Cs2KRh(CN)6 (space group P2_1/c, #14) by r2SCAN => electrons per atom (filled shells, Cs 5p) 6.0, band centre from the valence band top (filled shells, Cs 5p) -5.84 eV, electrons per atom (filled shells, K 3p) 6.0, band centre from the valence band top (filled shells, K 3p) -10.34 eV, electrons per atom (filled shells, Rh 4d) 7.7, band centre from the valence band top (filled shells, Rh 4d) -2.27 eV
BaMg2Pb2 intermetallic (space group P4/nmm, #129) by r2SCAN => mean interband ε2 from 800 to 2500 nm 9.1
BaAu6Zn12 intermetallic (space group R-3m, #166) by r2SCAN => electrons per atom (filled shells, Ba 5p) 6.0, band centre from the Fermi level (filled shells, Ba 5p) -13.94 eV, electrons per atom (filled shells, Au 5d) 9.8, band centre from the Fermi level (filled shells, Au 5d) -5.13 eV, electrons per atom (filled shells, Zn 3d) 10, band centre from the Fermi level (filled shells, Zn 3d) -7.55 eV
RhF3 (rhodium fluoride) (space group C2/c, #15) by r2SCAN with spin–orbit coupling => valence spin splitting 0.00 meV, valence spin splitting coefficient α 0.00 eV Å, conduction spin splitting 0.00 meV, conduction spin splitting coefficient α 0.00 eV Å
Ba2Lu2O5 (barium lutetium oxide) (space group Ima2, #46), n-type conduction by HSE06 with spin–orbit coupling => highest power factor over relaxation time (300 K) 2.9 ×10¹⁰ W/(m K² s), highest power factor over relaxation time (600 K) 7.8 ×10¹⁰ W/(m K² s), highest power factor over relaxation time (900 K) 13 ×10¹⁰ W/(m K² s)
Rh2SnSb (space group Pmc21) by r2SCAN => unscreened plasma energy of free electrons 3.47 eV, least unscreened plasma energy over polarisations 2.60 eV, lowest plasmon 17.86 eV, sunlight absorbed by an opaque piece 48 %, daylight through a 10 nm film 25 %, width of hyperbolic range 0.02 eV
PdPt2Zn8 (space group Immm) by PBEsol+DMFT at 600 K with a fixed double counting, paramagnetic => paramagnet's gap by DMFT 0.0 eV, mass enhancement by DMFT 1.00, electronic heat capacity coefficient γ by DMFT, per formula unit 7.3 mJ/(mol K²), largest instantaneous local moment along one axis by DMFT 0.50 μB, paramagnet's largest lasting local moment along one axis by DMFT 0.01 μB
LiSrRhF6 (lithium strontium rhodium fluoride) (space group P312, #149) by r2SCAN => nearest neighbours (Rh–F) 1.98 Å, nearest neighbours (Li–F) 2.03 Å, nearest neighbours (Sr–F) 2.42 Å